Simulation summary

1. VCuAg2Te4 in #111, hole carriers: r²SCAN with spin–orbit coupling (remark: The undoped crystal's own electrons and holes change the coefficient by 10 μV/K or more up to 10¹⁸ per cm³ at 600 K and up to 10¹⁹ at 900 K, and the second set's often at heavier doping and lower temperature too. Those values hang on the gap, and on giving electrons and holes the same relaxation time. r2SCAN usually makes a gap too narrow) thermopower S with 1e+18 carriers/cm³ at 300 K 448 μV/K, thermopower S with 1e+19 carriers/cm³ at 300 K 257 μV/K, thermopower S with 1e+20 carriers/cm³ at 300 K 115 μV/K, thermopower S with 1e+21 carriers/cm³ at 300 K 41 μV/K
2. Rb2N3I (1 0 0) surface in #127, film 12.4 angstroms in thickness: MS1 VBM depth below vacuum 5.3 eV
3. ScLaLiNaTe4 in #10: PBEsol formation energy per atom -1.3 eV per atom
4. ZnHg2PbTe4 in #160: WC formation energy per atom -0.1 eV per atom